DFT results

r2SCAN+rVV10 run on amorphous In-Al-Zn-O (cation ratio In:Al:Zn = 59:32:9) (remark: a learned potential made the glass) finished: mean Born effective charge of aluminum = 2.77 e, mean Born effective charge of indium = 3.17 e, mean Born effective charge of oxygen = -2.03 e, mean Born effective charge of zinc = 2.09 e
r2SCAN+rVV10 run on amorphous Bi-doped TiO2 (17 cation % Bi) (remark: a learned potential made the glass) finished: mean Born effective charge of bismuth = 4.77 e, mean Born effective charge of oxygen = -2.71 e, mean Born effective charge of titanium = 5.27 e
r2SCAN+rVV10 run on amorphous Ge25Se70S5 (remark: a learned potential made the glass) finished: mean Born effective charge of germanium = 2.34 e, mean Born effective charge of sulfur = -1.42 e, mean Born effective charge of selenium = -0.73 e
r2SCAN+rVV10 run on amorphous Si27.3Sr11.7O50N11 (remark: a learned potential made the glass) finished: mean Born effective charge of nitrogen = -2.09 e, mean Born effective charge of oxygen = -1.81 e, mean Born effective charge of silicon = 3.08 e, mean Born effective charge of strontium = 2.44 e
r2SCAN+rVV10 run on amorphous Al-K-Ca-Si-O (cation ratio Al:K:Ca:Si = 38:25:21:16) (remark: a learned potential made the glass) finished: mean Born effective charge of aluminum = 2.44 e, mean Born effective charge of calcium = 2.24 e, mean Born effective charge of potassium = 1.17 e, mean Born effective charge of oxygen = -1.76 e, mean Born effective charge of silicon = 2.92 e
r2SCAN+rVV10 run on amorphous Hf-Al-Ti-Y-O (cation ratio Hf:Al:Ti:Y = 31:30:21:18) (remark: a learned potential made the glass) finished: mean Born effective charge of aluminum = 3.01 e, mean Born effective charge of hafnium = 4.89 e, mean Born effective charge of oxygen = -2.32 e, mean Born effective charge of titanium = 4.53 e, mean Born effective charge of yttrium = 3.88 e
r2SCAN+rVV10 run on amorphous Zr-Al-O (cation ratio Zr:Al = 53:47) (remark: a learned potential made the glass) finished: mean Born effective charge of aluminum = 2.99 e, mean Born effective charge of oxygen = -2.28 e, mean Born effective charge of zirconium = 4.94 e
r2SCAN+rVV10 run on amorphous HZO (Hf:Zr = 78:22) (remark: a learned potential made the glass) finished: mean Born effective charge of hafnium = 5.03 e, mean Born effective charge of oxygen = -2.52 e, mean Born effective charge of zirconium = 5.10 e
r2SCAN+rVV10 run on amorphous Sb23Ge9In5Se63 (remark: a learned potential made the glass) finished: mean Born effective charge of germanium = 2.61 e, mean Born effective charge of indium = 3.12 e, mean Born effective charge of antimony = 3.09 e, mean Born effective charge of selenium = -1.74 e
r2SCAN+rVV10 run on amorphous ZTO (Zn:Sn = 57:43) (remark: a learned potential made the glass) finished: mean Born effective charge of oxygen = -2.07 e, mean Born effective charge of tin = 3.98 e, mean Born effective charge of zinc = 2.19 e
r2SCAN+rVV10 run on amorphous (Zr0.39Ti0.35Si0.26)O2 (remark: a learned potential made the glass) finished: mean Born effective charge of oxygen = -2.32 e, mean Born effective charge of silicon = 3.77 e, mean Born effective charge of titanium = 4.64 e, mean Born effective charge of zirconium = 5.16 e
r2SCAN+rVV10 run on amorphous IZO (In:Zn = 74:26) (remark: a learned potential made the glass) finished: mean Born effective charge of indium = 3.23 e, mean Born effective charge of oxygen = -2.15 e, mean Born effective charge of zinc = 2.14 e